Within r2SCAN, the cadmium telluride CdTe (P6₃/mmc, No. 194) is found to have a conventional cell volume (Z = 2) of 114.0 Å³ and a volume per atom of 28.51 Å³.

Within optB88-vdW, the titanium molybdenum nitride TiMoN₂ (P6̄m2, No. 187) is found to have a conventional cell volume of 45.93 Å³ and a number of atoms in the cell of 4.

Sc3IrRh2Ga3 (P-62m) was studied in PET-OMAD-S (machine-learned potential), where its conventional cell volume equals 145.3 Å³ and its number of formula units Z equals 1.

the gallium aluminum nitride GaAl₅N₆ (P31m, No. 157) was studied in SevenNet-l3i5 (machine-learned potential), where its conventional cell volume equals 129.6 Å³ and its number of atoms in the cell equals 12.